Simulation summary

According to r2SCAN+rVV10, BiScSe3 (P21/m) has a ΔE_f of -1.16 eV/atom.
According to r2SCAN meta-GGA, the (111) surface of V₆SiSb (Pm-3) (terminated by 3 V, with Sb beneath and, on the other side, Si-terminated, with 3 V beneath) has a mean surface excess energy per unit area of 2.33 J m⁻² and an average of the principal surface stresses (mean of both faces, tension positive) of 0.7 N/m.
At the HSE06 hybrid DFT level, BaCd₂P₂O₈ (R-3) shows a theoretical direct gap E_g^dir of 4.47 eV and a bandgap calculated with spin–orbit coupling (SOC) of 4.45 eV.
According to r2SCAN meta-GGA, BaCuO2 (P3121) has a nearest-neighbour Cu–O distance of 1.86 angstrom and a nearest-neighbour Ba–O distance of 2.67 angstrom.
At the r2SCAN meta-GGA level, intermetallic CrNi₆Al (P4/mmm) shows a C11 of 271 GPa, a C12 of 164 GPa, a C13 of 163 GPa, a C33 of 272 GPa, a C44 of 144 GPa and a C66 of 143 GPa.
At the r2SCAN+rVV10 level, the barium neptunium selenide Ba₂Np₃Se₈ (C2/m) shows a distance to the convex hull of 78 meV atom⁻¹, a cohesive energy E_c of 4.95 eV/atom, a ρ of 6.03 g cm⁻³ and an E_form (SOC) of -1.803 eV/atom.
According to HSE06+BSE, the potassium titanium fluoride KTiF₅ (Immm) has a ground-state direct-exciton binding energy of 3.824 eV and an E_X (lowest bright state) of 3.679 eV.
According to DD-RSH-CAM, a P vacancy (VP) in RuSi₄P₄ (P1) (1a (0.16, 0.02, 0.32)) has a (+1/0) level relative to the valence band maximum of 0.98 eV, a (+1/0) level's depth below the conduction band minimum of 1.11 eV, a (0/−1) level relative to the valence band maximum of 1.14 eV, a (0/−1) level's depth below the conduction band minimum of 0.95 eV, a (−1/−2) level relative to the valence band maximum of 1.75 eV and a (−1/−2) level's depth below the conduction band minimum of 0.34 eV.